Simulation summary

When BaZn₅Ga₇ (Imm2) is calculated with r2SCAN, the 5d-projected local density of states at the Fermi level per eV per barium atom is 0.35, the 3d-projected local density of states at the Fermi level per eV per zinc atom is 0.011, the 4s-projected local density of states at the Fermi level per eV per gallium atom is 0.11 and the 4p-projected local density of states at the Fermi level per eV per gallium atom is 0.27. When Mg₁₄ZnSi (P6̄m2) is calculated with r2SCAN, the 3d-projected local density of states at the Fermi level per eV per zinc atom is 0.006 and the 3p-projected local density of states at the Fermi level per eV per silicon atom is 0.67. We ran r2SCAN on HfCuAgZn (F4̄3m) and found that its 5d-projected local density of states at the Fermi level per eV per hafnium atom is 0.84, its 3d-projected local density of states at the Fermi level per eV per copper atom is 0.10, its 4d-projected local density of states at the Fermi level per eV per silver atom is 0.058 and its 3d-projected local density of states at the Fermi level per eV per zinc atom is 0.010. When LaMg₄Pd (Pmma) is calculated with r2SCAN, the 5d-projected local density of states at the Fermi level per eV per lanthanum atom is 1.89, the 4f-projected local density of states at the Fermi level per eV per lanthanum atom is 0.14 and the 4d-projected local density of states at the Fermi level per eV per palladium atom is 0.13. When HfIrZn₁₁ (C2/m) is calculated with r2SCAN, the 5d-projected local density of states at the Fermi level per eV per hafnium atom is 1.06, the 5d-projected local density of states at the Fermi level per eV per iridium atom is 0.47 and the 3d-projected local density of states at the Fermi level per eV per zinc atom is 0.008. When Hf₂Ni₃Rh₃ (Pmmm) is calculated with r2SCAN, the 5d-projected local density of states at the Fermi level per eV per hafnium atom is 0.21, the 3d-projected local density of states at the Fermi level per eV per nickel atom is 0.39 and the 4d-projected local density of states at the Fermi level per eV per rhodium atom is 0.40. When Ba₃In₂PaO₉ (P3̄m1) is calculated with r2SCAN, the 5d-projected local density of states at the Fermi level per eV per barium atom is 0.014, the 5s-projected local density of states at the Fermi level per eV per indium atom is 0.002, the 5p-projected local density of states at the Fermi level per eV per indium atom is 0.011, the 6d-projected local density of states at the Fermi level per eV per protactinium atom is 0.008, the 5f-projected local density of states at the Fermi level per eV per protactinium atom is 0.16 and the 2p-projected local density of states at the Fermi level per eV per oxygen atom is 0.49. When NaCl-type PrAs is calculated with r2SCAN+rVV10, the 5d-projected local density of states at the Fermi level per eV per praseodymium atom is 0.080, the 4s-projected local density of states at the Fermi level per eV per arsenic atom is 0.00 and the 4p-projected local density of states at the Fermi level per eV per arsenic atom is 0.093.